First-principles data

AgLiTa₂O₆ in Cmmm, at 12 GPa | HSE06@PBE | calculated energy gap 3.2 eV
Li₄Bi₂O₅ in P2/c | DFT-r2SCAN | total magnetic moment per atom 0.0 μB per atom
GdMgAu₂ in P6₃/mmc | DFT-PBE | B0 80 GPa
B1 LiF | PBE0 | calculated energy gap 12.3 eV [observed: band gap 13.6 eV (direct, at zone centre)]
pyrochlore Dy₂Ti₂O₇ | DFT-r2SCAN | E_f -3.7 eV/atom
rock-salt TiC in Fm-3m | vdW-DF-cx | D(E) averaged from about 0.2 eV below to about 0.2 eV above EF 0.149 states/eV per atom
Na4Tl3FeO8 in C2/m | r2SCAN+U | ρ_calc 7.23 g/cm^3 | energy relative to the most stable decomposition products 32 meV atom⁻¹
La₆Pd₁₃Cd₄ in Im3̄m | r2SCAN, at 300 K with vibrations | equilibrium volume at room temperature (r2SCAN + phonons) 21.33 Å3/atom
ordered W₀.₅Mo₀.₅O₃ in Pm | r2SCAN+D4 | m*_DOS,e 2.13 m_e | minimum energy separation to the next conduction band for states near the CBM 0.34 eV | m*e along the lightest axis 0.48 m_e | splitting between the lowest and next conduction bands at the conduction band minimum 0.35 eV | DOS effective mass md* for holes 4.34 m_e | closest approach in energy of the top valence band to the next lower band around the VBM 0.02 eV
PaPtSn in F4̄3m | DFT-r2SCAN | ρ_calc 12.15 g/cm^3 | atomisation energy per atom 5.97 eV/atom | DOS(EF) 0.359 per eV per atom
RbSrAlF₆ in F4̄3m | DFT-HSE06 | volume per atom 17 Å3/atom
Ti₂OsRh in Fm3̄m | DFT-PBEsol | ρ_calc 11.22 g/cm^3 | DOS(EF) 0.86 per eV per atom
PtTaTe₅ in Cmcm | r2SCAN+rVV10 | E_f -0.4 eV/atom
Dy2WOsB4 in Pmn21 | DFT-PBE (remark: 4f moments left out) | total magnetic moment per atom 0.0 μB per atom
Ti3W3Al2C4 in P-3m1 | DFT-r2SCAN | D(E) averaged from about 0.4 eV below to about 0.4 eV above EF 0.402 states/eV per atom
hcp Mg in P63/mmc, +1.5% biaxial strain in the (0001) plane | EAM (force field) | strain energy per atom 2.187 meV atom⁻¹ | mean in-plane stress (negative in compression) 0.968 GPa
Mn₂TlAsTe in Cmcm | r2SCAN+rVV10 | ρ_calc 6.74 g/cm^3 | energy relative to the most stable decomposition products 20 meV atom⁻¹ | atomisation energy per atom 3.37 eV/atom
Nb₂CS MAX phase | r2SCAN, from the Fermi surface | mean plasma energy ħω_p 4.99 eV
ScGaAl2N4 in P4mm | DFT-PBEsol (remark: doubtful) | static εr 44
KGeBr₃ in P2₁3, gap: HSE06, wavelength: 589, thickness: 500 | HSE06, changed by as much as spin-orbit coupling changes PBE's | bandgap calculated with spin–orbit coupling (SOC) 3.79 eV
RbVO₃ in P4mm | DFT-r2SCAN | total magnetic moment per atom 0.0 μB per atom
layered LiRhO₂ | DFT-r2SCAN | pressure coefficient dν/dP of the highest optical mode at Γ 3.62 cm⁻¹ per GPa | mode Grüneisen parameter of the highest-frequency zone-center phonon 0.89 | pressure coefficient of the highest-frequency Raman mode 3.62 cm⁻¹ per GPa | smallest zone-centre mode Grüneisen parameter γi (ω > 50 cm⁻¹) 0.38 | bulk modulus K under hydrostatic loading 129 GPa | maximum zone-center phonon frequency without the nonanalytic correction 523 cm-1
Li₃YSb₂ in P3̄m1, no spin | DFT-r2SCAN | ρ_calc 4.58 g/cm^3 | atomisation energy per atom 3.30 eV/atom
Mo₄TcGeB₂ in I4/mcm | DFT-r2SCAN | G-modulus 120 GPa | elastic modulus 315 GPa